Cs₂RbZn₃H₉ (R3̄m, rhombohedral) / MACE-MPA-0 (machine-learned potential) / cell volume V (hexagonal axes) 665.1 Å³ / number of atoms in the cell 45
V₂MoSi₂ (P4/mbm, tetragonal) / HSE06 / unit-cell volume 132.0 Å³ / number of atoms in the cell 10 / volume per atom 13.20 Å³
GeSbSe3 (R-3) / rev-vdW-DF2 / unit-cell volume (hexagonal axes) 803.2 Å³ / number of atoms in the cell 30
Sr₂RuGeO₆ (I4/m, tetragonal) / PBEsol / unit cell volume (20 atoms) 231.3 Å³
Fe₃Al₈ (C2/c, monoclinic) / r2SCAN / unit-cell volume 594.0 Å³ / number of formula units Z 4
CsAl(CN₂)₂ (P4₁22, tetragonal) / r2SCAN / unit cell volume 1176 Å³ / number of formula units Z 8
Hg₂AlIn₃Se₈ (C2, monoclinic) / PET-OMAD-S (machine-learned potential) / cell volume 765.6 Å³ / number of formula units Z 2
AgInTeSe (I2₁2₁2₁, orthorhombic) / r2SCAN / cell volume (Z = 4) 495.5 Å³ / volume per atom 30.97 Å³
Ba6PtCu (R-3) / r2SCAN / unit cell volume (hexagonal axes) 1237 Å³ / number of atoms in the cell 24
C16 Zr2Ni (I4/mcm) / PET-OMat-S (machine-learned potential) / cell volume V (12 atoms) 221.5 Å³
NiGeSe (P2₁/c, monoclinic) / r2SCAN+rVV10 / unit-cell volume (12 atoms) 197.9 Å³
LaAmS3 (Pnma) / r2SCAN / unit cell volume (Z = 4) 481.2 Å³ / volume per atom 24.06 Å³
Ir₂ZnGa (P4/mmm, tetragonal) / r2SCAN+SOC / unit cell volume 54.55 Å³ / number of formula units Z 1
TaNb3Ni2Si4 (Cm) / r2SCAN / unit cell volume 281.6 Å³ / number of formula units Z 2 / volume per atom 14.08 Å³
Cs₃BiF₆ (Fm3̄m, cubic) / PBE / cell volume 1078 Å³ / number of formula units Z 4
YTaPb (P4/nmm, tetragonal) / PET-MAD-S 1.6 (machine-learned potential) / cell volume (Z = 2) 146.3 Å³
Hf₂CSi (Pmc2₁, orthorhombic) / PET-OMAD-S (machine-learned potential) / unit-cell volume (8 atoms) 111.0 Å³
Sc₃ZnIn₃Si₂ (P6̄2m, hexagonal) / AM05 / cell volume V (Z = 1) 172.4 Å³
AgCu₂Sn₄ (R3̄m, rhombohedral) / PET-OMat-S (machine-learned potential) / unit cell volume (hexagonal axes, Z = 3) 463.2 Å³ / volume per atom 22.06 Å³
Ca₃RuO₆ (R3̄, rhombohedral) / r2SCAN / unit cell volume (hexagonal axes) 819.0 Å³ / number of atoms in the cell 60
BeHgMnTe₃ (Imm2, orthorhombic) / MACE-MPA-0 (machine-learned potential) (remark: not the ground state) / cell volume V (Z = 2) 365.9 Å³
ZnN₄H₈Cl₂ (C2/m, monoclinic) / r2SCAN / conventional cell volume 281.5 Å³ / number of formula units Z 2
monoclinic lanthanum orthoniobate / PET-MAD-S 1.6+D3(BJ) (machine-learned potential) / cell volume (24 atoms) 328.1 Å³
ordered Sn₀.₂₅Ge₀.₇₅ (I4̄2d, tetragonal) / PBE / conventional cell volume 350.8 Å³ / number of atoms in the cell 16 / volume per atom 21.93 Å³